When CaLu2Rh2GeSi2 (Cmcm) is calculated with DFT (r2SCAN), the unit cell volume (32 atoms) is 614.7 Å³ and the volume per atom is 19.21 Å³.
We ran r²SCAN+rVV10 on Y3Bi2Se (C2/m) and found that its unit cell volume (24 atoms) is 687.6 Å³ and its volume per atom is 28.65 Å³.